Simulation summary

| formula | symmetry | functional | result |
|---|---|---|---|
| tetragonal La<sub>3</sub>FeAl<sub>2</sub>O<sub>9</sub> | #123 | MACE-MPA-0 (machine-learned potential) | unit cell volume (15 atoms) 172.0 Å³; volume per atom 11.47 Å³ |
| cubic BaCaTi<sub>2</sub>O<sub>6</sub> | #225 | DFT-PBEsol | unit cell volume 478.2 Å³; number of atoms in the cell 40 |
| orthorhombic LaPt | #63 | LAK | unit cell volume 215.7 Å³; number of atoms in the cell 8 |
| cubic LiInC | #216 | DFT-r2SCAN | unit-cell volume 155.3 Å³; number of formula units Z 4 |
| BaSrTiSnO6 | I-4 | SevenNet-l3i5+D3(BJ) (machine-learned potential) | cell volume 264.3 Å³; number of atoms in the cell 20; volume per atom 13.22 Å³ |
| InB3P4 | P-43m | GFN1-xTB (tight binding) | cell volume 124.6 Å³; number of atoms in the cell 8 |
| SrGaSn5 | Cm | DFT-r2SCAN | cell volume (Z = 4) 875.8 Å³; volume per atom 31.28 Å³ |
| monoclinic RhNiSi<sub>3</sub>Ge | #6 | PET-OMat-S (machine-learned potential) | cell volume V (12 atoms) 178.7 Å³ |
| monoclinic Y<sub>3</sub>InSb<sub>4</sub>O<sub>16</sub> | #3 | DFT-HSE06 | unit cell volume 301.9 Å³; number of atoms in the cell 24 |
| orthorhombic Pb<sub>4</sub>S<sub>3</sub>Te | #38 | SevenNet-0 (machine-learned potential) | cell volume 472.4 Å³; number of atoms in the cell 16 |
| hexagonal EuIr<sub>2</sub>In<sub>9</sub> | #191 | PBE+U | cell volume V 301.3 Å³; number of formula units Z 1; volume per atom 25.11 Å³ |
| monoclinic VPO<sub>4</sub>·H<sub>2</sub>O | #15 | DFT-r2SCAN | conventional cell volume 349.2 Å³; number of atoms in the cell 36; volume per atom 9.700 Å³ |